non-SCC DFTB (tight binding) run on SiO2 (P6222) finished: unit cell volume = 117.2 Å³, number of formula units Z = 3, volume per atom = 13.02 Å³
PBE run on CrAgP2Se6 (No. 5) finished: unit cell volume (20 atoms) = 541.8 Å³, volume per atom = 27.09 Å³
r2SCAN run on ZrY7 (No. 225) finished: cell volume V (32 atoms) = 1029 Å³
PBEsol run on CuRhTa2 (No. 123) finished: unit cell volume (4 atoms) = 60.00 Å³
optB86b-vdW run on EuLi2GeS4 (No. 121) finished: unit cell volume = 322.1 Å³, number of formula units Z = 2
r2SCAN run on V2CuO5 (No. 59) finished: cell volume V (16 atoms) = 216.6 Å³
MACE-MPA-0 (machine-learned potential) run on AuNi (No. 166) finished: unit cell volume (hexagonal axes, 6 atoms) = 88.52 Å³, volume per atom = 14.75 Å³
AM05 run on BiKCsF6 (No. 156) finished: conventional cell volume = 176.7 Å³, number of atoms in the cell = 9, volume per atom = 19.64 Å³
PET-OMat-S (machine-learned potential) run on AgPd2 (No. 139) finished: unit cell volume = 96.36 Å³, number of atoms in the cell = 6, volume per atom = 16.06 Å³
r2SCAN run on WMoB2 (I41md) finished: unit-cell volume (16 atoms) = 165.0 Å³
r2SCAN run on Sm2BaSe3 (No. 164) finished: unit-cell volume (Z = 1) = 185.6 Å³
HSE06 run on Rh2CdMgN2 (No. 123) finished: volume of the unit cell = 81.60 Å³, number of formula units Z = 1, volume per atom = 13.60 Å³
PBEsol run on TaSe2 (Pa-3) finished: unit cell volume = 254.0 Å³, number of atoms in the cell = 12
HSE06+D3 run on langasite-type strontium tantalum gallium silicate finished: unit cell volume = 296.5 Å³, number of atoms in the cell = 23
MACE-MPA-0 (machine-learned potential) run on alpha-VSr2O4 (No. 139) finished: unit-cell volume (14 atoms) = 192.4 Å³, volume per atom = 13.74 Å³
r2SCAN run on Nb4NaK3O12 (No. 229) finished: unit cell volume (40 atoms) = 506.0 Å³
PBE run on tetragonal Pb2CsCl5 finished: cell volume V (Z = 4) = 973.2 Å³, volume per atom = 30.41 Å³
HSE06 run on VNaCl3 (No. 194) (remark: not the ground state) finished: cell volume V = 249.8 Å³, number of atoms in the cell = 10
r2SCAN run on Nb5TaAs6 (No. 187) finished: volume of the conventional unit cell = 210.7 Å³, number of atoms in the cell = 12
PBEsol run on CaAl3Ge (Cm) finished: unit-cell volume (10 atoms) = 201.6 Å³
r²SCAN+rVV10 run on Fe2Cs4O5 (No. 150) finished: volume of the unit cell (Z = 1) = 238.4 Å³
PBEsol run on Ni5Co3 (No. 119) finished: unit cell volume = 166.4 Å³, number of atoms in the cell = 16
r2SCAN run on NiNbH3 (No. 63) finished: cell volume V (20 atoms) = 143.2 Å³, volume per atom = 7.160 Å³
r2SCAN run on Na2CeMnSe4 (P2/m) finished: cell volume (Z = 1) = 196.7 Å³
PBEsol run on NiCoSi4 (No. 12) finished: cell volume (Z = 4) = 303.3 Å³, volume per atom = 12.64 Å³
r2SCAN run on Ba3Fe2O6 (P21/c) finished: volume of the unit cell = 363.4 Å³, number of atoms in the cell = 22
PBE+U run on Cr4CdSrO8 (No. 71) finished: unit cell volume (Z = 2) = 380.2 Å³, volume per atom = 13.58 Å³
MACE-MPA-0 (machine-learned potential) run on InGaN2 (P3m1) finished: unit cell volume = 55.32 Å³, number of formula units Z = 1
vdW-DF3-opt2 run on Ca5N2Se2 (No. 12) finished: unit-cell volume = 386.9 Å³, number of formula units Z = 2, volume per atom = 21.49 Å³
PBE run on alpha-manganese monotelluride finished: unit cell volume (Z = 2) = 93.83 Å³
SCAN run on B2 CuPd (No. 221) finished: conventional cell volume = 26.39 Å³, number of formula units Z = 1
PBE run on CaAl2HfO6 (P4/mmm) finished: cell volume = 99.65 Å³, number of formula units Z = 1